First-principles data

## NiPt₂In₄ in R3̄m, #166
r2SCAN meta-GGA results
states at the Fermi level per eV per atom of its element (Ni 3d): 0.69
states at the Fermi level per eV per atom of its element (Pt 5d): 0.28
states at the Fermi level per eV per atom of its element (In 5s): 0.097
states at the Fermi level per eV per atom of its element (In 5p): 0.44

## TaFe₃B₂ in P6/mmm, #191
r2SCAN meta-GGA results
reflectance (450 nm): 53 %
reflectance (550 nm): 52 %
reflectance (633 nm): 53 %
reflectance (650 nm): 55 %

## Fm3̄m CaS(100)/I4/mmm La₂O₂Te(101) stack, fit 2
r2SCAN+rVV10 results
work of separation: 0.686 J/m²
shortest distance across: 2.36 Å
interface dipole: 1.35 eV

## Ca₂Pt₄Ga₃ in Cmce, #64
r2SCAN meta-GGA results
reflectance (450 nm): 47 %
reflectance (550 nm): 56 %
reflectance (633 nm): 60 %
reflectance (650 nm): 61 %

## Li4(OH)3Cl in P21/m, holes
HSE06 with spin–orbit coupling results
remark: The holes are so heavy that they may hop rather than move in bands, which the calculation assumes
Seebeck coefficient at 600 K (doping 1e+18 per cm³): 847 μV/K
Seebeck coefficient at 600 K (doping 1e+19 per cm³): 649 μV/K
Seebeck coefficient at 600 K (doping 1e+20 per cm³): 451 μV/K
Seebeck coefficient at 600 K (doping 1e+21 per cm³): 256 μV/K

## AgTa2F12 in P-1, (10-1) surface
r2SCAN+rVV10 results
surface energy: 0.26 J/m2

## Y3Rh8Cu in R3m
r2SCAN meta-GGA results
resistivity times mean free path along worst axis: 15.2 ×10⁻¹⁶ Ω m²

## RuO₄ in I4̄2m, #121, P = 6 GPa
r2SCAN+D3(BJ) results
remark: without LO-TO splitting
highest zone-center phonon: 976 cm-1

## Zn5S4Te in I-4
Stillinger-Weber (force field) results
remark: without LO-TO splitting
highest zone-center phonon: 453 cm-1

## ZnSnSi2O6 in C2/c
HSE06 hybrid DFT results
calculated band gap: 4.26 eV

## LaSeF in P6₃/mmc, #194, temp. 300 K
r2SCAN meta-GGA results
cubic forces at classical thermal displacements percent of harmonic: 15
four phonon percent of heat carrying phonons scattering: 14
tunnelling percent of conductivity: 2

## AuNb₂Te₄ in P3m1, #156
r2SCAN+rVV10 results
interband ε2 (0.5 eV): 2.2
interband ε2 (0.75 eV): 1.3
interband ε2 (1 eV): 0.62
interband ε2 (1.25 eV): 7.3
interband ε2 (1.5 eV): 9.1
interband ε2 (2 eV): 14

## BaCuGa₆ in P4/mmm, #123
r2SCAN meta-GGA results
interband ε2 (0.5 eV): 97
interband ε2 (0.75 eV): 37
interband ε2 (1 eV): 32
interband ε2 (1.25 eV): 33
interband ε2 (1.5 eV): 23
interband ε2 (2 eV): 20

## TaCrSi in P6̄2m, #189
r2SCAN meta-GGA results
field gradient Vzz (Ta): 14.7 ×10²¹ V/m²
field gradient's asymmetry (Ta): 0.12
quadrupole coupling size (Ta): 1128 MHz
highest NQR line (Ta): 241 MHz
field gradient Vzz (Cr): 3.11 ×10²¹ V/m²
field gradient's asymmetry (Cr): 0.54

## Sc₂Mn₃Ir in C2/m, #12
PBEsol+DMFT at 600 K with a fixed double counting results
magnetic ions' share of the states at the poorer edge of the gap by DMFT, taken as 0 if there is no gap or a wide band sets it: 0.00 %

## NiSO₄ in Cmcm, #63, (0 0 1) facet, top layer half a plane of Ni, then O, from the bulk band edges
HSE06 hybrid DFT results
surface electron affinity: 2.41 eV